Calculated properties

1. tetragonal TiTa2Si2 in P4/mbm, #127: LAK conventional cell volume 157.1 Å³, number of atoms in the cell 10
2. tetragonal BaCa2PAs in P4mm, #99: r2SCAN meta-GGA cell volume (Z = 1) 182.7 Å³
3. tetragonal PdGa5 in I4/mcm, #140: DFT (PBEsol) unit cell volume 407.4 Å³, number of atoms in the cell 24
4. tetragonal LaPtBN in P4/nmm, #129: DFT (PBEsol) volume of the conventional unit cell (Z = 2) 113.1 Å³
5. LaB6 in Pm-3m: r²SCAN+rVV10 volume of the conventional unit cell (7 atoms) 71.33 Å³, volume per atom 10.19 Å³
6. rhombohedral Ba7In4HfNb4O24 in R3m, #160: r2SCAN meta-GGA unit cell volume (hexagonal axes) 1709 Å³, number of formula units Z 3
7. rhombohedral Na2Li6CeO6 in R-3, #148: r2SCAN meta-GGA unit-cell volume (hexagonal axes, 45 atoms) 459.9 Å³, volume per atom 10.22 Å³
8. ZrSCl in Pmmn: r²SCAN+rVV10 cell volume (Z = 2) 134.1 Å³
9. triclinic In4As2S3 in P1, #1: r²SCAN+rVV10 cell volume V 482.2 Å³, number of atoms in the cell 18
10. NaGaVO4 in I-4: HSE06 hybrid DFT unit cell volume (14 atoms) 212.9 Å³
11. tetragonal YBiV2O8 in I-4m2, #119: rVV10 cell volume 340.8 Å³, number of formula units Z 2, volume per atom 14.20 Å³
12. orthorhombic TiGe3 in Cmcm, #63: r2SCAN meta-GGA volume of the conventional unit cell (16 atoms) 268.3 Å³
13. zinc-blende gallium(III) nitride: DFT (PBEsol) cell volume V 90.92 Å³, number of atoms in the cell 8
14. double perovskite barium magnesium tungstate in Fm-3m, #225: HSE06 hybrid DFT volume of the conventional unit cell (40 atoms) 531.6 Å³
15. rhombohedral BiSbTe3 in R3m, #160: PBE+D3(BJ) unit-cell volume (hexagonal axes, Z = 3) 484.8 Å³
16. orthorhombic ZrMoTe4 in Pmmn, #59: SCAN+rVV10 volume of the conventional unit cell 330.4 Å³, number of formula units Z 2